{"formula": "TlYS2", "sg": "R-3m, no. 166", "xc": "HSE06", "computed minimum vertical gap between the valence and conduction bands [eV]": 3.27, "density ρ [g/cm³]": 5.65}
{"formula": "AcNiSn3", "sg": "Cmmm, no. 65", "xc": "r2SCAN", "density ρ [g/cm³]": 8.33, "energy relative to competing phases [meV per atom]": -16, "cohesive energy [eV per atom]": 4.14, "total density of states (TDOS) at EF [per eV per atom]": 0.31}
{"formula": "BaCd2P2", "sg": "P-3m1", "xc": "r2SCAN+rVV10", "density ρ [g/cm³]": 5.56, "cohesive energy [eV per atom]": 3.15}
{"formula": "AgNi2Sn", "sg": "Fm-3m, no. 225", "xc": "vdW-DF-cx", "lowest Γ-point phonon frequency excluding acoustic modes (imaginary reported as negative) [cm-1]": 160.3}